crystal, symmetry, system, method, remark, result, experiment
ScCuOS, R-3m, -, BEEF-vdW, doubtful: it includes the strain energy of another functional's geometry, E_form -1.94 eV/atom, -
RuAsTe, P21/c, electrons, r²SCAN + SOC, "The undoped crystal's own electrons and holes change the coefficient by 10 μV/K or more up to 10¹⁸ per cm³ at 900 K, and the second set's often at heavier doping and lower temperature too. Those values hang on the gap, and on giving electrons and holes the same relaxation time. r2SCAN usually makes a gap too narrow. HSE06 gives these bands a gap of 1.60 eV", Seebeck coefficient α for a doping density of 1e+18/cm³ at 900 K -571 uV/K; Seebeck coefficient α for a doping density of 1e+19/cm³ at 900 K -528 uV/K; Seebeck coefficient α for a doping density of 1e+20/cm³ at 900 K -334 uV/K; Seebeck coefficient α for a doping density of 1e+21/cm³ at 900 K -154 uV/K, -
AgZn3GaS5, P1, "zinc-on-silver antisite defect, Wyckoff position 1a (0, 0, 0)", HSE06, -, ε(0/1+) − E_v 2.82 eV; E_c − ε(0/1+) 0.04 eV, -
BaPdZnIn2, P4/nmm, -, r2SCAN, -, intraband plasma frequency 4.15 eV; square root of the mean-square Fermi velocity 5.02 ×10⁵ m/s; ρ_0 × λ 15.7 ×10⁻¹⁶ Ω m²; smallest principal plasma frequency 2.53 eV; plasma frequency along the direction where it is highest 4.76 eV; ρ_0λ along the best axis 12.0 ×10⁻¹⁶ Ω m², -
CaYP7O20, C2/c, -, r2SCAN, -, rms vibrational amplitude of Ca in the a direction at 298 K 0.096 Å; rms displacement of Ca along the b axis at 298 K 0.093 Å; rms displacement of Ca along c at 298 K 0.099 Å; rms vibrational amplitude of Y in the a direction at 298 K 0.092 Å; rms displacement of Y along the b axis at 298 K 0.085 Å; rms displacement of Y along c at 298 K 0.084 Å, -
Hf2TiGeC4, P3m1, -, r2SCAN, -, conduction-band effective mass 0.53 m₀, -
AgMnTe4, C2/m, -, r²SCAN+rVV10, -, Mn local moment 3.90 μ_B, -
La3AlS, Pm-3m, constrained to the La3ScS lattice, r²SCAN-L, -, calculated band gap 0.00 eV, -
Ca2Mg(PO4)2·2H2O, P-1, -, r2SCAN, -, clamped-ion dielectric permittivity ε(∞) 2.72; ionic dielectric constant 5.39; RI 1.65; Δn 0.042; below-bandgap Fresnel reflectance 0.060; α_e 16.1 Å³ per formula unit, "refractive index 1.632 (collinsite, single crystal, at 589 nm, least principal value, may contain some Fe)"
ScSiNO2, Imma, -, HSE06, -, crystal density 4.492 g/cm^3; average nearest-neighbor distance 1.861 Å; lattice constant a 4.936 Å; lattice parameter b 7.103 Å; lattice constant c 5.021 Å; Sc-site bond length averaged over the 5 nearest neighbours 2.199 Å, -
CoCu11, C2/m, +3% biaxial strain in the (010) plane, SevenNet-0 (machine-learned potential), -, atomic volume 12.1 Å^3/atom, -
Li2Mg3Ir2Al, P-4m2, -, r2SCAN, -, reflectivity for light of wavelength 450 nm 59 %; reflectivity for light of wavelength 550 nm 62 %; reflectivity for light of wavelength 633 nm 66 %; reflectivity for light of wavelength 650 nm 66 %, -
Ba2Zn2In, Immm, -, r2SCAN, -, stiffness coefficient c44 11.8 GPa; stiffness coefficient c55 9.0 GPa; stiffness coefficient c66 25.2 GPa, -
SiC2N4(100) [Pn-3m]/InSe(0001) [R3m] heterojunction, -, -, r²SCAN+rVV10 with HSE06 band edges, -, valence band step from InSe to SiC2N4 -1.69 eV; conduction band step from InSe to SiC2N4 2.75 eV, -
RhCo3, Pm-3m, "(311)-oriented surface, 5.4 Å thick film", r2SCAN, -, γ_surf 2.49 J m-2, -
AgPSe3F6, C2/m, -, r²SCAN+rVV10, without LO-TO splitting, highest Γ-point phonon frequency 830 cm^-1, -